r2SCAN+U+rVV10 predicts that hexagonal rubidium manganese bromide (RbMnBr3) (P6_3/mmc) has a Rb-site V_zz of 1.37 ×10²¹ V/m², an EFG asymmetry parameter η at the Rb site of 0.00, a modulus of the rubidium nuclear quadrupole coupling e²Qq/h of 4.41 MHz, a position of the highest-frequency peak in the rubidium NQR spectrum of 2.20 MHz, a Mn-site V_zz of -0.28 ×10²¹ V/m² and an EFG asymmetry parameter η at the Mn site of 0.03.